Zr4CrMn3 (space group #123) by DFT (PBEsol) (remark: doubtful; another spin order may be lower) => magnetic moment per formula unit 1.68 μB
NiSbO4 (space group I41md) by DFT (PBEsol) => total spin moment 0.98 μB per formula unit
hexagonal iron germanide (space group #191) by DFT-LDA (remark: other calculations of this phase find no net moment) => magnetic moment per formula unit 1.17 μB
AgP2VS6 (space group #13) by PBEsol+SOC (remark: other calculations of this phase find no net moment) => magnetic moment 1.98 μB/formula unit
Mn2GeBr6 (space group #162) by r2SCAN+rVV10 (remark: another spin order may be lower) => total magnetic moment 10.00 μB per formula unit
MgBeCu2F8 (space group #2) by BEEF-vdW (remark: another spin order may be lower) => net moment 2.00 μB/formula unit
HfTa2CrC4 (space group #12) by r2SCAN meta-GGA (remark: another spin order may be lower) => magnetic moment 2.36 μB per formula unit
Cs2K4Fe2O5 (space group #12) by r2SCAN+U => magnetic moment 0.00 μB/formula unit
Cu2GaMnSe4 (space group #39) by HSE06 hybrid DFT (remark: not the ground state) => net magnetic moment per formula unit 4.11 μB
RhCo4 (space group #166) by DFT (PBEsol) (remark: another spin order may be lower) => total spin moment per formula unit 7.45 μB
TiFe3O6 (space group #146) by r2SCAN meta-GGA => magnetic moment 4.02 μB/formula unit
IrRhCoAl3 (space group #99) by r2SCAN+rVV10 => total magnetic moment per formula unit 0.43 μB
Mg2ZnGa4 (space group #139) by r2SCAN meta-GGA => magnetic moment 0.00 μB/formula unit
RbAgIBr6 (space group Imm2) by r2SCAN+rVV10 => net moment per formula unit 0.00 μB
Co2Hf2NbN5 (space group R-3m) by r2SCAN meta-GGA => total magnetic moment 0.00 μB per formula unit
CuIn2O4 (space group #227) by rVV10 (remark: another spin order may be lower) => net moment per formula unit 1.00 μB
NpRh2Al (space group #139) by r2SCAN meta-GGA => net magnetic moment per formula unit 0.00 μB
HoYO2Br2 (space group #85) by r2SCAN+rVV10 (remark: 4f moments left out) => net magnetic moment 0.00 μB/formula unit
Heusler VCo2Al by r2SCAN+rVV10 => total magnetic moment 2.0 μB per formula unit
Mn7Cl8 (space group #160) by r2SCAN+rVV10 (remark: the magnetic order is undecided) => net magnetic moment 3.0 μB/formula unit
FeBrCl (space group #31) by r2SCAN+U+rVV10 => net moment 0.00 μB/formula unit
MnPt4 (space group I4/mmm) by DFT (PBE) (remark: another spin order may be lower) => magnetic moment 3.83 μB per formula unit
Sc2Fe2CoAl (space group #12) by DFT (PBEsol) (remark: another spin order may be lower) => net moment 3.25 μB/formula unit
Mg2RuH6 (space group R-3) by r2SCAN meta-GGA => magnetic moment per formula unit 0.00 μB
Mn3B4 (space group #71) by rMS-RPBEl => magnetic moment 5.90 μB/formula unit
ScZrFeIr (space group #216) by r2SCAN meta-GGA => net magnetic moment 0.00 μB/formula unit
Cr3ReSi4 (space group #146) by LAK (remark: doubtful; another spin order may be lower) => net magnetic moment 5.32 μB per formula unit
Sr2CaI6 (space group #136) by HSE06 hybrid DFT => magnetic moment per formula unit 0.00 μB
Co5TeO8 (space group R-3m) by r2SCAN+U+rVV10 => total spin moment 3.00 μB/formula unit
Mn6GaO8 (space group #166) by PBE+U (remark: another spin order may be lower) => total magnetic moment 26.82 μB per formula unit
BaCoF6 (space group #166) by r2SCAN+SOC (remark: other calculations of this phase find no net moment) => net magnetic moment 4.99 μB per formula unit
phosphorus(V) fluoride (space group #194) by r2SCAN+D4 => total spin moment 0.00 μB per formula unit